SnGePb12 (R3m)
functional: PET-OMat-S (machine-learned potential)
cell volume V (hexagonal axes): 1743 Å³
number of formula units Z: 3
volume per atom: 41.49 Å³

Li5CuCl6 (C2/m)
functional: LDA
cell volume V (Z = 2): 367.0 Å³
volume per atom: 15.29 Å³

Ag2GeSeS2 (Cmc21)
functional: r2SCANh
cell volume V (24 atoms): 564.5 Å³
volume per atom: 23.52 Å³

LaCoRhPt3 (Imma)
functional: PBEsol
remark: not the ground state
cell volume V: 411.2 Å³
number of formula units Z: 4
volume per atom: 17.13 Å³

CuMg2F6 (P42/mnm)
functional: r2SCAN
cell volume V (18 atoms): 196.9 Å³

Pt2NiPdGe2Si2 (Pm)
functional: PBEsol
cell volume V: 118.0 Å³
number of atoms in the cell: 8
volume per atom: 14.75 Å³

Ti3As (Pm-3n)
functional: MACE-MPA-0 (machine-learned potential)
cell volume V: 124.4 Å³
number of atoms in the cell: 8

SnPb2SiGe4 (Amm2)
functional: r2SCAN
cell volume V: 450.8 Å³
number of atoms in the cell: 16

InPS4 (I-4)
functional: r2SCAN+rVV10
cell volume V: 288.4 Å³
number of formula units Z: 2

Ag2UF6 (P-62m)
functional: r2SCAN
cell volume V: 124.4 Å³
number of atoms in the cell: 9

NbO(CO3) (P42/mnm)
functional: r2SCAN+rVV10
cell volume V: 352.8 Å³
number of atoms in the cell: 24

BaSrCaF6 (P3m1)
functional: r2SCAN
cell volume V: 148.0 Å³
number of formula units Z: 1
volume per atom: 16.45 Å³